Formula & Space group & Functional & Remark & Magnetic moment [μB/formula unit] \\
\hline
Ni2Sn3As3 & R-3 & r²SCAN & - & 0.00 \\
SmPd4Ag4 & I4/mmm & r²SCAN & 4f moments left out & 0.00 \\
Li$_{2}$CoTiO$_{4}$ & C2/m & HSE06 & another spin order may be lower & 3.00 \\
Fe$_{9}$Pt$_{2}$Pd & P4/mmm & revTPSS & another spin order may be lower & 25.65 \\